At the r2SCAN+rVV10 level, BaAg2InTe4 [I-42m] shows a field gradient Vzz (In) of 0.19 ×10²¹ V/m², a field gradient's asymmetry (In) of 0.00, a quadrupole coupling size (In) of 3.50 MHz, a highest NQR line (In) of 0.583 MHz, a field gradient Vzz (Te) of -38.6 ×10²¹ V/m² and a field gradient's asymmetry (Te) of 0.11. According to DFT (r2SCAN), CuZn$_{2}$Ga$_{8}$ [P4/mmm, tetragonal] has a field gradient Vzz (Cu) of -0.47 ×10²¹ V/m², a field gradient's asymmetry (Cu) of 0.00, a quadrupole coupling size (Cu) of 2.51 MHz, a highest NQR line (Cu) of 1.25 MHz, a field gradient Vzz (Zn) of 1.03 ×10²¹ V/m² and a field gradient's asymmetry (Zn) of 0.00. At the DFT (r2SCAN) level, NiCu$_{5}$Au$_{4}$ [P4/mmm, tetragonal] shows a field gradient Vzz (Ni) of 0.02 ×10²¹ V/m². According to DFT (r2SCAN), YScIr$_{4}$ [F-43m, cubic] has a field gradient Vzz (Y) of 0.00 ×10²¹ V/m² and a field gradient Vzz (Sc) of 0.00 ×10²¹ V/m².